Calculated properties

[DFT (r2SCAN)] Pb5Se4Te (R3m) (remark: without LO-TO splitting): highest phonon wavenumber at q = 0 (without LO–TO splitting) = 172 1/cm
[hybrid DFT (HSE06)] CrNi₄ (I4/m, no. 87) (remark: without LO-TO splitting): highest phonon wavenumber at q = 0 (without LO–TO splitting) = 292 1/cm
[hybrid DFT (HSE06)] MgHg₂S₃ (Cc, no. 9), under uniaxial strain of +3.6% in the [010] direction (remark: without LO-TO splitting): highest phonon wavenumber at q = 0 (without LO–TO splitting) = 332 1/cm
[DFT (r2SCAN)] Sn7S5SeTe (R3m) (remark: without LO-TO splitting): highest phonon wavenumber at q = 0 (without LO–TO splitting) = 222 1/cm
[DFT (r2SCAN)] Nb₂WB₆ (R-3m, no. 166) (remark: without LO-TO splitting): highest phonon wavenumber at q = 0 (without LO–TO splitting) = 840 1/cm
[HSEsol] RbCrF6 (R-3), -3.6% biaxial strain in the (0001) plane (remark: without LO-TO splitting): highest phonon wavenumber at q = 0 (without LO–TO splitting) = 703 1/cm
[HISS] ZnPt2In (Pmm2), on the lattice of MgPt2In (remark: without LO-TO splitting): highest phonon wavenumber at q = 0 (without LO–TO splitting) = 175 1/cm
[DFT (PBEsol)] ordered Hf₀.₅Zr₀.₅O₂ (P-4m2, no. 115), at p = 2.5 GPa (remark: without LO-TO splitting): highest phonon wavenumber at q = 0 (without LO–TO splitting) = 664 1/cm